First-principles data

With PET-OMat-S+D3(BJ) (machine-learned potential), we obtain for In$_{2}$GaBP$_{4}$ in P1, No. 1 an energy relative to the Pmm2 order of -11.82 meV/atom. With PET-OMat-S (machine-learned potential), we obtain for Fe$_{3}$PtPdNi$_{7}$ in Fmmm, No. 69 (Fmmm site ordering, fraction of unlike pairs = 80%) an energy relative to the Pmm2 order of -1.541 meV/atom.